Simulation summary

ordered Sb2Se0.5Te2.5 [Cm] | rVV10 | cell volume (20 atoms) 665.9 Å³
B3CrRh6 [Cm] | PBE | cell volume 464.4 Å³ | number of atoms in the cell 40